compound	space group	method	result
Co1 Fe1 Ga2 Rh4	P4/mmm, tetragonal	r2SCAN meta-GGA	electrons per atom (filled shells, Ga 4s) 1.2; band centre from the Fermi level (filled shells, Ga 4s) -7.42 eV; electrons per atom (filled shells, Ga 4p) 2.3; band centre from the Fermi level (filled shells, Ga 4p) -4.03 eV
Co4 Ga11 Mg1	P2/m, monoclinic	r2SCAN meta-GGA	electrons per atom (filled shells, Co 3d) 8.0; band centre from the Fermi level (filled shells, Co 3d) -2.12 eV; electrons per atom (filled shells, Ga 4s) 1.1; band centre from the Fermi level (filled shells, Ga 4s) -6.62 eV; electrons per atom (filled shells, Ga 4p) 2.1; band centre from the Fermi level (filled shells, Ga 4p) -4.14 eV
Hf1 Mo1 Pt1 Zr1	F-43m, cubic	r2SCAN meta-GGA	electrons per atom (filled shells, Hf 5d) 2.9; band centre from the Fermi level (filled shells, Hf 5d) -2.58 eV; electrons per atom (filled shells, Zr 4d) 3.0; band centre from the Fermi level (filled shells, Zr 4d) -2.59 eV; electrons per atom (filled shells, Mo 4d) 5.6; band centre from the Fermi level (filled shells, Mo 4d) -1.61 eV
Cu1 Ga1 La1 Rh1 Sn1	P4/nmm, tetragonal	r2SCAN meta-GGA	electrons per atom (filled shells, La 5d) 2.1; band centre from the Fermi level (filled shells, La 5d) -2.46 eV; electrons per atom (filled shells, La 4f) 0.2; band centre from the Fermi level (filled shells, La 4f) -1.73 eV; electrons per atom (filled shells, Rh 4d) 8.4; band centre from the Fermi level (filled shells, Rh 4d) -2.42 eV
Ag1 Br4 Cs2 Tl1	Cmcm, orthorhombic	r²SCAN+rVV10	electrons per atom (filled shells, Cs 5p) 6.0; band centre from the valence band top (filled shells, Cs 5p) -6.91 eV; electrons per atom (filled shells, Tl 6s) 1.9; band centre from the valence band top (filled shells, Tl 6s) -3.97 eV; electrons per atom (filled shells, Tl 6p) 0.9; electrons per atom (filled shells, Ag 4d) 9.9
Ga1 Se2 Te1	P1, triclinic	r²SCAN+rVV10	electrons per atom (filled shells, Ga 4s) 1.1; band centre from the valence band top (filled shells, Ga 4s) -7.45 eV; electrons per atom (filled shells, Ga 4p) 1.8; electrons per atom (filled shells, Te 5s) 1.9; band centre from the valence band top (filled shells, Te 5s) -11.20 eV; electrons per atom (filled shells, Te 5p) 3.8
LaAuZn2In	I-4m2	r2SCAN meta-GGA	electrons per atom (filled shells, La 5d) 2.4; band centre from the Fermi level (filled shells, La 5d) -1.98 eV; electrons per atom (filled shells, La 4f) 0.2; band centre from the Fermi level (filled shells, La 4f) -1.49 eV; electrons per atom (filled shells, Au 5d) 9.7; band centre from the Fermi level (filled shells, Au 5d) -4.61 eV
K1 La1 O4 Zr1	P-421m, tetragonal	r2SCAN meta-GGA	electrons per atom (filled shells, Zr 4d) 1.9; band centre from the valence band top (filled shells, Zr 4d) -2.40 eV; electrons per atom (filled shells, O 2p) 4.9; band centre from the valence band top (filled shells, O 2p) -1.36 eV